DFT results

r2SCAN+U predicts that BaCr10O15 in No. 64 has a formation energy of -2.34 eV/atom.
r2SCAN+rVV10 with HSE06 band edges gives the H_i defect in Ag2InAlSe4 in No. 82 (under the most favorable growth conditions for the defect) a formation energy with Fermi level at valence band top (charge +1) of 0.64 eV and a formation energy with Fermi level at valence band top (charge -1) of 3.17 eV.
r2SCAN+D3(BJ)-ATM predicts that Ca2LaTaO6 in R-3 has a formation energy of -3.39 eV/atom.
HSE06 predicts that K3ScSb2O6 in No. 164 has a calculated band gap of 3.69 eV.
r2SCAN gives CaNi4O8 in No. 166 a bulk modulus of 108 GPa.
r2SCAN+rVV10 with HSE06 band edges gives the cubic GeTe (100)/As2Te3 (100) heterointerface, coincidence cell 2 a valence offset (film less substrate) of 0.690 eV and a conduction offset (film less substrate) of 0.306 eV.
r2SCAN gives Ti2CuAuSi2(110) surface in No. 31 a surface energy of 1.81 J/m2.
r2SCAN gives Ag3AsS4 in Pmn21 a powder d of 29.8 pm/V, a largest d with pump and harmonic polarised alike of 60.6 pm/V and a Miller ratio of 0.111 pm/V.